trigonal U2C2Se (P-3m1, trigonal) by r²SCAN+rVV10 → volume of the unit cell 88.80 Å³, number of atoms in the cell 5, volume per atom 17.76 Å³